Calculated properties

Compound	Space group	Case	Method	Calculated band gap [eV]
NiAg4Sn	C2/m, #12	in the PdAg4Sn lattice	DFT (LDA)	0.00